First-principles data

| formula | space group | method | remark | result |
|---|---|---|---|---|
| B2NP | P3m1 | PET-OMat-S (machine-learned potential) | - | cell volume V (4 atoms) 35.20 Å³; volume per atom 8.800 Å³ |
| rhombohedral PbZn4Se5 | R3m | r2SCAN+rVV10+SOC | - | cell volume V (hexagonal axes, Z = 3) 747.9 Å³ |
| orthorhombic FeSeS | Pmn21 | GGA-PBEsol | - | cell volume V 87.17 Å³; number of formula units Z 2; volume per atom 14.53 Å³ |
| monoclinic Cd2ZnTe3 | C2 | bond-order (force field) | - | cell volume V (Z = 4) 760.2 Å³; volume per atom 31.67 Å³ |
| CoSb3 skutterudite | - | PET-OMAD-S (machine-learned potential) | - | cell volume V 726.4 Å³; number of atoms in the cell 32 |
| rhombohedral KScPBr | R3m | MACE-MPA-0 (machine-learned potential) | - | cell volume V (hexagonal axes) 329.9 Å³; number of formula units Z 3 |
| trigonal MoWSi2C4 | P3m1 | BLYP | - | cell volume V 97.41 Å³; number of formula units Z 1 |
| orthorhombic LaYPtCu | Amm2 | r²SCAN | - | cell volume V 188.2 Å³; number of atoms in the cell 8 |
| orthorhombic VRu2Rh | Cmcm | r²SCAN | - | cell volume V (Z = 4) 215.4 Å³ |
| tetragonal Ba2RhGa7 | P-4m2 | r²SCAN | - | cell volume V 217.8 Å³; number of formula units Z 1; volume per atom 21.78 Å³ |
| orthorhombic BaZn2BiSb | Pnma | r2SCAN+D3 | - | cell volume V 563.2 Å³; number of formula units Z 4 |
| ZrTeSe | P3m1 | optB86b-vdW | - | cell volume V 168.8 Å³; number of atoms in the cell 6 |
| cubic MoNb | Fd-3m | PET-OMAD-S (machine-learned potential) | - | cell volume V 260.5 Å³; number of formula units Z 8 |
| monoclinic Li5InS4 | P21/m | r2SCAN+rVV10 | - | cell volume V 350.4 Å³; number of atoms in the cell 20; volume per atom 17.52 Å³ |
| AlB2-type MgB2 | P6/mmm | CHGNet 0.3.0 (machine-learned potential) | - | cell volume V (3 atoms) 28.83 Å³; volume per atom 9.610 Å³ |
| orthorhombic YRuO3 | Pnma | PET-OMat-S (machine-learned potential) | - | cell volume V 232.6 Å³; number of atoms in the cell 20 |
| orthorhombic ZnSe | Pmmn | HSE | - | cell volume V (12 atoms) 302.2 Å³; volume per atom 25.18 Å³ |
| hexagonal Th2AuGa3 | P-6m2 | r²SCAN | - | cell volume V (6 atoms) 137.0 Å³ |
| tetragonal Nb5Se2 | I4/mmm | rev-vdW-DF2 | - | cell volume V (14 atoms) 264.7 Å³ |
| monoclinic Sb3Al5PAs7 | Pm | r²SCAN | - | cell volume V 403.4 Å³; number of atoms in the cell 16 |
| cubic Ba4ZrAs4 | P-43n | r2SCAN+rVV10 | - | cell volume V (72 atoms) 2531 Å³ |
| cubic KWO3 | Pm-3m | r2SCAN+rVV10 | - | cell volume V (5 atoms) 59.95 Å³; volume per atom 11.99 Å³ |
| orthorhombic In2Ga3P2As3 | Imm2 | r²SCAN | - | cell volume V (20 atoms) 477.7 Å³ |
| orthorhombic NaSiON | Pca21 | r²SCAN | - | cell volume V (16 atoms) 184.2 Å³; volume per atom 11.51 Å³ |
| tetragonal La2MgRh4P3 | P-4m2 | r²SCAN | - | cell volume V (Z = 1) 173.6 Å³; volume per atom 17.36 Å³ |
| monoclinic Mo2Ti2Si3Ge | Pm | PET-OMat-S (machine-learned potential) | - | cell volume V 122.4 Å³; number of formula units Z 1 |
| tetragonal BaPbSn2O6 | P4/mmm | GGA-PBEsol | - | cell volume V (Z = 1) 138.4 Å³ |
| tetragonal MgPdW2O8 | P42/mmc | r²SCAN | - | cell volume V 624.5 Å³; number of atoms in the cell 24; volume per atom 26.02 Å³ |
| PbFCl-type LaOI | P4/nmm | PBEsol+SOC | doubtful: it relaxed to a cell whose proportions differ from the given one's by over 8% | cell volume V (Z = 2) 156.2 Å³; volume per atom 26.04 Å³ |
| Rb2MgZnF6 | P4/mmm | GGA-PBEsol | - | cell volume V (10 atoms) 136.2 Å³; volume per atom 13.62 Å³ |
| trigonal Ti2NbAl3 | P-3m1 | GGA-PBEsol | - | cell volume V (Z = 1) 96.44 Å³ |
| orthorhombic Sc2HfC2 | Immm | r2SCAN+SOC | - | cell volume V (10 atoms) 153.2 Å³ |